Computed values

EuPd$_{2}$Si$_{2}$(001) (I4/mmm, tetragonal), top layer Si, then 2 Pd | DFT-r2SCAN | electron work function: 4.66 eV
Nb4O5 (P42/nmc), (001) surface, 7.2 Å film | DFT-r2SCAN | electron work function: 4.14 eV
Fe$_{3}$Rh$_{4}$(20$\bar{1}$) (C2/m, monoclinic) | DFT-r2SCAN | electron work function: 4.42 eV
Nd$_{10}$Au$_{3}$As$_{8}$O$_{10}$(001) (I4/m, tetragonal), top layer Nd, then 4 Nd | DFT-r2SCAN | electron work function: 3.81 eV